DFT results

- ScInN2 [P3m1]: SevenNet-0 (machine-learned potential) unit cell volume 122.0 Å³, number of formula units Z 2, volume per atom 15.25 Å³
- InB7P8 [P-6m2]: GFN1-xTB (tight binding) unit cell volume (16 atoms) 276.4 Å³
- Au2AlBC2 [P-6m2]: GGA-PBEsol unit cell volume 73.72 Å³, number of formula units Z 1
- Zr3TiF15 [C2/c]: r2SCAN+U unit cell volume (76 atoms) 922.6 Å³
- AlIn6AsSb6 [Imm2]: PET-MAD-S 1.6 (machine-learned potential) unit cell volume (28 atoms) 925.0 Å³
- VMo2Si6 [Fmmm]: MACE-MPA-0 (machine-learned potential) unit cell volume (Z = 4) 479.6 Å³
- RbAg6Cl12 [R-3]: r2SCAN+rVV10 unit cell volume (hexagonal axes) 1377 Å³, number of formula units Z 3
- Y3Ga2Al3N8 [P3m1]: PET-MAD-S 1.6 (machine-learned potential) unit cell volume (Z = 1) 214.5 Å³
- In2Ca2Te3 [R-3m]: r²SCAN unit cell volume (hexagonal axes, Z = 3) 683.3 Å³
- BiInK2I4Br2 [P1]: GGA-PBEsol unit cell volume (Z = 1) 425.0 Å³
- AlCdMgSi2N5 [P1]: HSE unit cell volume 441.2 Å³, number of formula units Z 4
- tetragonal IrTi: PET-OMat-S (machine-learned potential) unit cell volume 30.19 Å³, number of atoms in the cell 2